intermetallic AuPt2Zn (I-4m2, tetragonal) was studied in r²SCAN+rVV10, where its volume of the conventional unit cell (Z = 2) equals 121.9 Å³.
Within r²SCAN+rVV10, NbI3Cl2 (Imm2, orthorhombic) is found to have a volume of the conventional unit cell of 455.6 Å³ and a number of atoms in the cell of 12.
Within DFT-PBEsol, dibarium stannate (Ama2, orthorhombic) is found to have a volume of the conventional unit cell of 529.9 Å³, a number of formula units Z of 4 and a volume per atom of 18.92 Å³.
Ga2SbAs3 (P3m1, trigonal) was studied in r²SCAN+rVV10, where its volume of the unit cell equals 425.7 Å³ and its number of atoms in the cell equals 18.